formula & space group & method & NLO coefficient d$_{powder}$ [pm/V] & maximum SHG coefficient d for parallel pump and harmonic polarizations [pm/V] & Miller δ [pm/V] \\
\hline
SmZrF$_{7}$ & P2$_{1}$ & r2SCAN & 0.05 & 0.08 & 0.028 \\
K2S3 & Cmc21 & r2SCAN & 36.0 & 58.3 & 1.533 \\
AgMg2GaS4 & I-42m & r2SCAN & 3.21 & 4.39 & 0.060 \\
ZnGaAlTe$_{2}$Se$_{2}$ & P1 & r2SCAN & 38.0 & 61.1 & 0.155 \\
CuBe$_{2}$GaS$_{4}$ & I$\bar{4}$2m & r2SCAN & 1.38 & 1.88 & 0.011 \\